Simulation summary

At the r2SCAN meta-GGA level, Ag₃In₃Ga₈ in Immm shows a width of hyperbolic range of 0.00 eV and a mean interband ε2 from 800 to 2500 nm of 92.
At the r2SCAN+rVV10 level, the (101) facet of LiCdBi in Pnma (remark: perhaps lowered by a distortion) shows a surface energy of 0.43 J/m2.
According to DFT (PBE), Heusler Co2FeGe in Fm-3m has a volume of 11.8 Å³/atom.
At the HSE06 hybrid DFT level, K₂Mn(SO₄)F₃ in P2₁/c shows a calculated band gap of 3.53 eV.